Simulation summary

PW91 run on wurtzite AlAs finished: hole effective mass m_h* harmonically averaged over directions = 0.292 m0
r²SCAN+U run on Ac2CoAl2O7 (space group P-421m) finished: net magnetization = 0.00 μB/atom
DFT-r2SCAN run on SrRhCu4 (space group No. 65) finished: V/N = 15.8 Å³/atom
DFT-PBEsol run on AlBP2 (space group No. 160) finished: C33 = 282.6 GPa, C44 = 61.06 GPa, ν_H = 0.227, Vickers hardness predicted by an empirical model = 10.90 GPa, longitudinal wave speed c_L in a polycrystal = 8.835 km s⁻¹, polycrystalline shear wave velocity = 5.250 km s⁻¹